{"compound": "Fe2CoAl", "space_group": "Immm, orthorhombic", "method": "r²SCAN", "elongation of the equilibrium shape": 1, "flatness of the equilibrium shape": 1.01, "share of the equilibrium shape on its main form of face [%]": 41, "mean surface energy of the equilibrium shape [J/m²]": 2.352, "formation energy of a 5 nm particle [eV per atom]": -0.022, "sphericity of the equilibrium shape": 0.96}
{"compound": "Sc8Te", "space_group": "I4/mmm, tetragonal", "method": "r2SCAN+rVV10", "elongation of the equilibrium shape": 1.05, "flatness of the equilibrium shape": 1, "mean surface energy of the equilibrium shape [J/m²]": 1.04, "formation energy of a 5 nm particle [eV per atom]": 0.017, "sphericity of the equilibrium shape": 0.92}
{"compound": "HoHfN2", "space_group": "P4/mmm, tetragonal", "method": "r²SCAN", "elongation of the equilibrium shape": 1.1, "flatness of the equilibrium shape": 1, "share of the equilibrium shape on its main form of face [%]": 69, "mean surface energy of the equilibrium shape [J/m²]": 1.34, "formation energy of a 5 nm particle [eV per atom]": -1.781, "share of the equilibrium shape on {001} [%]": 31.3}
{"compound": "Zn2SnGeP4", "space_group": "I-4, tetragonal", "method": "r2SCAN+rVV10", "elongation of the equilibrium shape": 1.06, "flatness of the equilibrium shape": 1, "share of the equilibrium shape on its main form of face [%]": 24, "mean surface energy of the equilibrium shape [J/m²]": 1.04, "formation energy of a 5 nm particle [eV per atom]": -0.097, "sphericity of the equilibrium shape": 0.97}
{"compound": "Zr4Pd2O", "space_group": "Fd-3m", "method": "r2SCAN+rVV10", "elongation of the equilibrium shape": 1, "flatness of the equilibrium shape": 1, "mean surface energy of the equilibrium shape [J/m²]": 2.082, "formation energy of a 5 nm particle [eV per atom]": -0.992, "sphericity of the equilibrium shape": 0.99}
{"compound": "Ta8N13", "space_group": "Amm2, orthorhombic", "method": "r²SCAN", "elongation of the equilibrium shape": 1.01, "flatness of the equilibrium shape": 1.2, "share of the equilibrium shape on its main form of face [%]": 47, "mean surface energy of the equilibrium shape [J/m²]": 1.28, "formation energy of a 5 nm particle [eV per atom]": -1.100, "sphericity of the equilibrium shape": 0.88}
{"compound": "Ti5In2", "space_group": "C2/m, monoclinic", "method": "r²SCAN", "elongation of the equilibrium shape": 1.01, "flatness of the equilibrium shape": 1.13, "mean surface energy of the equilibrium shape [J/m²]": 1.703}
{"compound": "La5Cu3GaSi4BrF", "space_group": "R-3m, rhombohedral", "method": "r2SCAN+rVV10", "elongation of the equilibrium shape": 1, "flatness of the equilibrium shape": 9.5, "share of the equilibrium shape on its main form of face [%]": 84, "mean surface energy of the equilibrium shape [J/m²]": 0.29, "sphericity of the equilibrium shape": 0.45}
{"compound": "Sc2AsS", "space_group": "R-3m, rhombohedral", "method": "r2SCAN+rVV10", "elongation of the equilibrium shape": 1, "flatness of the equilibrium shape": 1, "share of the equilibrium shape on its main form of face [%]": 100, "mean surface energy of the equilibrium shape [J/m²]": 0.841, "formation energy of a 5 nm particle [eV per atom]": -1.754, "sphericity of the equilibrium shape": 0.81}
{"compound": "Sm2Cu5Al5", "space_group": "Pmmm, orthorhombic", "method": "r²SCAN", "elongation of the equilibrium shape": 1.15, "flatness of the equilibrium shape": 1.024, "mean surface energy of the equilibrium shape [J/m²]": 1.57, "formation energy of a 5 nm particle [eV per atom]": -0.283, "sphericity of the equilibrium shape": 0.96}
{"compound": "1T-SiTe2", "space_group": "P-3m1", "method": "r2SCAN+D4", "elongation of the equilibrium shape": 1.03, "flatness of the equilibrium shape": 1, "share of the equilibrium shape on its main form of face [%]": 60, "mean surface energy of the equilibrium shape [J/m²]": 0.13, "formation energy of a 5 nm particle [eV per atom]": 0.075, "sphericity of the equilibrium shape": 0.89}